First-principles data

According to r2SCAN, tetragonal MoCrAl (No. 107) has a distance to the convex hull of 135 meV atom⁻¹, a cohesive energy of 4.32 eV atom⁻¹, a DOS(E$_F$) of 0.24 per eV per atom, a bare electronic specific heat coefficient γ of 1.74 mJ/(mol K²) and a density ρ of 6.78 g/cm^3.

At the r2SCAN level, monoclinic Na$_2$AgNpS$_4$ (No. 10) shows a distance to the convex hull of 77 meV atom⁻¹, a cohesive energy of 3.91 eV atom⁻¹, a DOS(E$_F$) of 0.19 per eV per atom, a bare electronic specific heat coefficient γ of 3.68 mJ/(mol K²), a density ρ of 4.97 g/cm^3 and a DFT+SOC formation energy of -1.256 eV atom⁻¹.

At the r2SCAN level, CaTi2Pd9 (P4/mmm) shows a distance to the convex hull of 5 meV atom⁻¹, a cohesive energy of 4.66 eV atom⁻¹, a DOS(E$_F$) of 0.45 per eV per atom, a bare electronic specific heat coefficient γ of 12.8 mJ/(mol K²) and a density ρ of 9.76 g/cm^3.

According to r2SCAN, orthorhombic Hf$_2$TiCo$_2$Si$_3$ (No. 63) has a distance to the convex hull of 23 meV atom⁻¹, a cohesive energy of 5.90 eV atom⁻¹, a DOS(E$_F$) of 0.57 per eV per atom, a bare electronic specific heat coefficient γ of 10.80 mJ/(mol K²), a density ρ of 8.65 g/cm^3 and a DFT+SOC formation energy of -0.791 eV atom⁻¹.

At the r2SCAN level, rhombohedral Ca$_3$Pd$_2$Ag$_7$ (No. 166) shows a distance to the convex hull of 53 meV atom⁻¹, a cohesive energy of 3.17 eV atom⁻¹, a DOS(E$_F$) of 0.42 per eV per atom, a bare electronic specific heat coefficient γ of 11.9 mJ/(mol K²) and a density ρ of 7.33 g/cm^3.

According to r2SCAN, orthorhombic Ca$_3$Cu (No. 62) has a distance to the convex hull of 28 meV atom⁻¹, a cohesive energy of 2.57 eV atom⁻¹, a DOS(E$_F$) of 0.87 per eV per atom, a bare electronic specific heat coefficient γ of 8.24 mJ/(mol K²) and a density ρ of 2.34 g/cm^3.

At the r2SCAN level, orthorhombic ordered Nb$_3$W$_{0.5}$Mo$_{0.5}$ (No. 38) shows a distance to the convex hull of 19 meV atom⁻¹, a cohesive energy of 6.56 eV atom⁻¹, a DOS(E$_F$) of 1.03 per eV per atom, a bare electronic specific heat coefficient γ of 9.72 mJ/(mol K²), a density ρ of 10.02 g/cm^3 and a DFT+SOC formation energy of -0.030 eV atom⁻¹.

At the r2SCAN level, orthorhombic SrNi$_2$Si$_2$ (No. 70) shows a distance to the convex hull of 34 meV atom⁻¹, a cohesive energy of 4.64 eV atom⁻¹, a DOS(E$_F$) of 0.58 per eV per atom, a bare electronic specific heat coefficient γ of 6.80 mJ/(mol K²) and a density ρ of 5.01 g/cm^3.

At the r2SCAN level, tetragonal Ni$_3$Rh$_4$Si (No. 139) shows a distance to the convex hull of 68 meV atom⁻¹, a cohesive energy of 5.26 eV atom⁻¹, a DOS(E$_F$) of 0.83 per eV per atom, a bare electronic specific heat coefficient γ of 15.60 mJ/(mol K²) and a density ρ of 10.31 g/cm^3.

According to r2SCAN, orthorhombic La$_3$Ag$_2$Zn$_2$Si$_4$ (No. 71) has a distance to the convex hull of 46 meV atom⁻¹, a cohesive energy of 4.15 eV atom⁻¹, a DOS(E$_F$) of 0.41 per eV per atom, a bare electronic specific heat coefficient γ of 10.7 mJ/(mol K²) and a density ρ of 6.20 g/cm^3.

At the r2SCAN level, orthorhombic FeCo$_4$Zn$_2$ (No. 65) shows a distance to the convex hull of 95 meV atom⁻¹, a cohesive energy of 3.79 eV atom⁻¹, a DOS(E$_F$) of 0.63 per eV per atom, a bare electronic specific heat coefficient γ of 10.29 mJ/(mol K²) and a density ρ of 8.21 g/cm^3.

At the r2SCAN level, Y2AlSi (Amm2) shows a distance to the convex hull of 0.0 meV atom⁻¹, a cohesive energy of 4.86 eV atom⁻¹, a DOS(E$_F$) of 0.33 per eV per atom, a bare electronic specific heat coefficient γ of 3.12 mJ/(mol K²) and a density ρ of 4.12 g/cm^3.

According to r2SCAN, orthorhombic Ta$_3$Nb$_4$Au (No. 47) has a distance to the convex hull of 52 meV atom⁻¹, a cohesive energy of 6.66 eV atom⁻¹, a DOS(E$_F$) of 0.94 per eV per atom, a bare electronic specific heat coefficient γ of 17.68 mJ/(mol K²), a density ρ of 12.9 g/cm^3 and a DFT+SOC formation energy of -0.046 eV atom⁻¹.

At the r2SCAN level, cubic Pd$_4$Al (No. 198) shows a distance to the convex hull of 18 meV atom⁻¹, a cohesive energy of 4.52 eV atom⁻¹, a DOS(E$_F$) of 0.40 per eV per atom, a bare electronic specific heat coefficient γ of 4.75 mJ/(mol K²) and a density ρ of 10.22 g/cm^3.

At the r2SCAN level, cubic ZrCu$_4$Al (No. 216) shows a distance to the convex hull of 83 meV atom⁻¹, a cohesive energy of 4.35 eV atom⁻¹, a DOS(E$_F$) of 0.51 per eV per atom, a bare electronic specific heat coefficient γ of 7.26 mJ/(mol K²) and a density ρ of 7.49 g/cm^3.

At the r2SCAN level, Hf4Al2CN (P-3m1) shows a distance to the convex hull of 56 meV atom⁻¹, a cohesive energy of 6.60 eV atom⁻¹, a DOS(E$_F$) of 0.37 per eV per atom, a bare electronic specific heat coefficient γ of 6.96 mJ/(mol K²), a density ρ of 10.26 g/cm^3 and a DFT+SOC formation energy of -0.969 eV atom⁻¹.

According to r2SCAN+rVV10, rock-salt cerium monoarsenide (CeAs) has a distance to the convex hull of 0.0 meV atom⁻¹, a cohesive energy of 5.42 eV atom⁻¹, a DOS(E$_F$) of 0.92 per eV per atom, a bare electronic specific heat coefficient γ of 4.32 mJ/(mol K²) and a density ρ of 6.44 g/cm^3. Experiment gives it a cohesive energy of 247 kcal/mol (six-coordinate structure).

At the r2SCAN level, YAu4ZnAl2 (R-3m) shows a distance to the convex hull of 58 meV atom⁻¹, a cohesive energy of 3.85 eV atom⁻¹, a DOS(E$_F$) of 0.34 per eV per atom, a bare electronic specific heat coefficient γ of 6.32 mJ/(mol K²), a density ρ of 11.36 g/cm^3 and a DFT+SOC formation energy of -0.564 eV atom⁻¹.

According to r2SCAN, hexagonal Hf$_2$Zr$_6$Fe (No. 189) has a distance to the convex hull of 100 meV atom⁻¹, a cohesive energy of 5.68 eV atom⁻¹, a DOS(E$_F$) of 1.20 per eV per atom, a bare electronic specific heat coefficient γ of 25.47 mJ/(mol K²), a density ρ of 8.11 g/cm^3 and a DFT+SOC formation energy of 0.039 eV atom⁻¹.

According to r2SCAN, tetragonal Sc$_3$FePd$_2$ (No. 123) has a distance to the convex hull of 68 meV atom⁻¹, a cohesive energy of 4.75 eV atom⁻¹, a DOS(E$_F$) of 0.75 per eV per atom, a bare electronic specific heat coefficient γ of 10.68 mJ/(mol K²) and a density ρ of 6.44 g/cm^3.

At the r2SCAN level, orthorhombic LaCu$_3$ (No. 62) shows a distance to the convex hull of 23 meV atom⁻¹, a cohesive energy of 4.05 eV atom⁻¹, a DOS(E$_F$) of 0.45 per eV per atom, a bare electronic specific heat coefficient γ of 4.28 mJ/(mol K²) and a density ρ of 7.80 g/cm^3.

According to r2SCAN, tetragonal V$_2$In (No. 139) has a distance to the convex hull of 22 meV atom⁻¹, a cohesive energy of 3.94 eV atom⁻¹, a DOS(E$_F$) of 1.11 per eV per atom, a bare electronic specific heat coefficient γ of 7.83 mJ/(mol K²) and a density ρ of 7.34 g/cm^3.

According to r2SCAN, orthorhombic ordered Ba$_{0.625}$Sr$_{0.125}$Ca$_{0.25}$ (No. 63) has a distance to the convex hull of 63 meV atom⁻¹, a cohesive energy of 1.97 eV atom⁻¹, a DOS(E$_F$) of 0.92 per eV per atom, a bare electronic specific heat coefficient γ of 2.17 mJ/(mol K²) and a density ρ of 2.93 g/cm^3.

According to r2SCAN, ScNbSnC (P-6m2) has a distance to the convex hull of 28 meV atom⁻¹, a cohesive energy of 6.00 eV atom⁻¹, a DOS(E$_F$) of 0.47 per eV per atom, a bare electronic specific heat coefficient γ of 4.40 mJ/(mol K²), a density ρ of 6.71 g/cm^3 and a DFT+SOC formation energy of -0.669 eV atom⁻¹.